Calculated properties

Task: estimate the PET-OMat-S (machine-learned potential) result for PdSn4 [Ccce].
Answer: unit cell volume 498.2 Å³, number of formula units Z 4 and volume per atom 24.91 Å³

Task: estimate the r2SCAN+rVV10 result for HfTiAlB6 [P-6m2].
Answer: unit cell volume 80.28 Å³ and number of formula units Z 1

Task: estimate the rVV10 result for SnTi2S2Se4 [C2].
Answer: unit cell volume 420.5 Å³ and number of formula units Z 2

Q: What does DFT-r2SCAN give for Sb2Zn [I4122]?
A: The unit cell volume (12 atoms) is 334.5 Å³.

Task: estimate the HSEsol result for InLiS2 [P-4m2].
Answer: unit cell volume (4 atoms) 88.13 Å³

Q: What does DFT-HSE06 give for Al3AsSb2Se3Zn3 [Cm]?
A: The unit cell volume (Z = 2) is 605.2 Å³.

Q: What does rVV10 give for PtS4Se2Sn2 [Cm] (remark: doubtful: it relaxed to a cell whose proportions differ from the given one's by over 8%)?
A: The unit cell volume is 417.3 Å³ and the number of formula units Z is 2.

Q: What does DFT-PBEsol give for FeNbRu2 [I4/mmm]?
A: The unit cell volume (Z = 2) is 113.5 Å³ and the volume per atom is 14.19 Å³.

Q: What does r2SCAN+D3(BJ)-ATM give for Rb3TaSe2Po2 [Fmm2]?
A: The unit cell volume is 1304 Å³ and the number of atoms in the cell is 32.

Q: What does DFT-r2SCAN give for ErNi2Si2 [I4/mmm]?
A: The unit cell volume is 145.1 Å³ and the number of formula units Z is 2.

Q: What does PET-MAD-S 1.6 (machine-learned potential) give for NbN [I41md]?
A: The unit cell volume (Z = 4) is 87.31 Å³.

Q: What does CHGNet 0.3.0 (machine-learned potential) give for F6NiPRb [P3]?
A: The unit cell volume (9 atoms) is 163.6 Å³.

Task: estimate the DFT-r2SCAN result for ordered CoGa0.5Al0.5 [P4/mmm].
Answer: unit cell volume 45.49 Å³ and number of atoms in the cell 4

Task: estimate the PET-MAD-S 1.6+D3(BJ) (machine-learned potential) result for Cl2N2SnZr [Pmm2].
Answer: unit cell volume 116.4 Å³, number of formula units Z 1 and volume per atom 19.40 Å³

Task: estimate the MS0 result for BiNaO6SrTi [F-43m].
Answer: unit cell volume 521.8 Å³, number of atoms in the cell 40 and volume per atom 13.05 Å³

Q: What does SevenNet-l3i5 (machine-learned potential) give for TlAu7O4 [C2/m]?
A: The unit cell volume (24 atoms) is 456.9 Å³.

Task: estimate the PET-OMat-S (machine-learned potential) result for SbTe2 [C2/m].
Answer: unit cell volume 405.5 Å³ and number of atoms in the cell 12

Task: estimate the DFT-PBEsol result for Ti2MoN3 [P-3m1].
Answer: unit cell volume 56.82 Å³ and number of formula units Z 1

Task: estimate the rMS-RPBEl result for Br4InKRb2 [P2/m].
Answer: unit cell volume 351.8 Å³ and number of formula units Z 1

Q: What does DFT-PBEsol give for NbWSi [Fmmm]?
A: The unit cell volume is 361.5 Å³, the number of formula units Z is 8 and the volume per atom is 15.06 Å³.

Task: estimate the DFT-r2SCAN result for Cu2CoSnS4 [I-42m].
Answer: unit cell volume 309.8 Å³ and number of formula units Z 2

Q: What does DFT-r2SCAN give for AcGaGe [P3m1]?
A: The unit cell volume (3 atoms) is 77.58 Å³.

Q: What does PET-MAD-S 1.6+D3(BJ) (machine-learned potential) give for ordered In0.5Ga0.5Se0.5Te0.5 [R3m]?
A: The unit cell volume (hexagonal axes, 12 atoms) is 355.9 Å³.

Task: estimate the DFT-PBEsol result for Co4Nb2O9 [P-3c1].
Answer: unit cell volume (30 atoms) 306.0 Å³

Task: estimate the DFT-PBEsol result for Ge2O8SiSn [Cmmm].
Answer: unit cell volume 231.9 Å³ and number of formula units Z 2

Q: What does DFT-r2SCAN give for Al5AsTe4 [Immm]?
A: The unit cell volume is 470.0 Å³ and the number of formula units Z is 2.

Q: What does DFT (LDA) give for CN2Ru6 [P312]?
A: The unit cell volume (9 atoms) is 98.98 Å³.

Q: What does DFT-PBEsol give for WCrIr6 [P4/mmm]?
A: The unit cell volume is 111.8 Å³ and the number of atoms in the cell is 8.

Task: estimate the DFT-PBEsol result for Al3S4 [Fd-3m].
Answer: unit cell volume (Z = 8) 999.8 Å³

Task: estimate the DFT-r2SCAN result for HfNW [P31m].
Answer: unit cell volume (Z = 3) 121.0 Å³

Task: estimate the DFT-r2SCAN result for PdPtSi2 [Pmc21].
Answer: unit cell volume (8 atoms) 119.6 Å³

Q: What does PET-MAD-S 1.6 (machine-learned potential) give for N7Nb5TaTi [I4mm]?
A: The unit cell volume is 296.4 Å³ and the number of formula units Z is 2.